First-principles data

Formula & Space group & Functional & Result \\
\hline
monoclinic Pb$_2$SnSTe$_2$ & Cm & SevenNet-l3i5 (machine-learned potential) & unit cell volume (Z = 2) 379.6 Å³; volume per atom 31.64 Å³ \\
tetragonal HfZr$_4$Zn intermetallic & P4/mmm & DFT-LDA & unit cell volume 119.9 Å³; number of atoms in the cell 6; volume per atom 19.99 Å³ \\
orthorhombic EuF$_3$ & - & LAK & unit cell volume 207.2 Å³; number of formula units Z 4; volume per atom 12.95 Å³ \\
NdScAs & I4/mmm & DFT (PBEsol) & unit cell volume 275.8 Å³; number of formula units Z 4 \\
tetragonal ordered Mg$_{0.2}$Cd$_{0.8}$Te & I-4 & r2SCAN meta-GGA & unit cell volume (20 atoms) 698.9 Å³ \\
monoclinic SrSbO$_3$ & C2/m & HSE06 hybrid DFT & unit cell volume 285.7 Å³; number of atoms in the cell 20 \\
tetragonal lanthanum silver tungsten oxide (LaAgW$_2$O$_8$) & I-4 & MACE-MPA-0 (machine-learned potential) & unit cell volume (Z = 2) 351.1 Å³; volume per atom 14.63 Å³ \\
monoclinic In$_2$Ga$_2$TeSe$_2$S & Pm & rev-vdW-DF2 & unit cell volume 225.4 Å³; number of formula units Z 1; volume per atom 28.17 Å³ \\
orthorhombic La$_2$Pt$_2$SiGe$_3$ & Amm2 & r2SCAN meta-GGA & unit cell volume 333.4 Å³; number of formula units Z 2 \\
Li2SrTa2O7 & I4/mmm & r2SCAN+rVV10 & unit cell volume 280.8 Å³; number of atoms in the cell 24 \\
monoclinic Cs$_3$GeAsSe$_5$ & P2$_1$/c & r2SCAN+rVV10 & unit cell volume (Z = 4) 1404 Å³; volume per atom 35.10 Å³ \\
tetragonal Rh$_5$Pt$_2$ intermetallic & I4/mmm & PET-OMat-S (machine-learned potential) & unit cell volume (14 atoms) 202.9 Å³ \\